[PET-OMat-S (machine-learned potential)] Ca3Ga4Sn2 (space group C2/m): volume of the conventional unit cell (18 atoms) = 451.3 Å³
[r2SCAN+rVV10] Br6Ge2Ra (space group R3): unit cell volume (hexagonal axes) = 976.6 Å³, number of formula units Z = 3, volume per atom = 36.17 Å³
[r2SCAN+U] As2MgNiO6 (space group P1): cell volume V = 122.4 Å³, number of formula units Z = 1
[PET-OMat-S (machine-learned potential)] rhombohedral F3Ni (space group R-3c): conventional cell volume (hexagonal axes, 24 atoms) = 280.4 Å³
[r2SCAN+D3] wüstite (FeO): unit cell volume (8 atoms) = 75.92 Å³
[r2SCAN] BeO4SiSr (space group P63): unit cell volume = 503.2 Å³, number of formula units Z = 6
[r2SCAN] CsTa6C3Se6 (space group P-31m): unit cell volume = 349.3 Å³, number of atoms in the cell = 16
[MACE-MPA-0 (machine-learned potential)] AgAlSiTeSe3 (space group P1): unit-cell volume (7 atoms) = 189.9 Å³, volume per atom = 27.13 Å³
[r2SCAN] LiNO3 (space group R-3c): unit-cell volume (hexagonal axes) = 284.1 Å³, number of atoms in the cell = 30, volume per atom = 9.470 Å³
[MS-B86bl] V5Pd (space group Cmmm): cell volume V (12 atoms) = 162.1 Å³
[r2SCAN] Ga3Tm2Zn (space group P3m1): cell volume (Z = 1) = 114.8 Å³
[r2SCAN] Au7La3Si4 (space group C2/m): unit cell volume (Z = 2) = 566.4 Å³, volume per atom = 20.23 Å³
[rSCAN] C8Hf3Si5 (space group P-4): conventional cell volume (16 atoms) = 195.5 Å³, volume per atom = 12.22 Å³
[MACE-MPA-0 (machine-learned potential)] Al5Rh3Ru2 (space group P4/mmm): cell volume = 135.5 Å³, number of formula units Z = 1, volume per atom = 13.55 Å³
[r2SCAN+D3(BJ)] HfPbSe3Te (space group P3m1): volume of the unit cell = 167.9 Å³, number of formula units Z = 1
[r2SCAN] Ag3LiO2 (space group Amm2): unit-cell volume (12 atoms) = 166.3 Å³, volume per atom = 13.86 Å³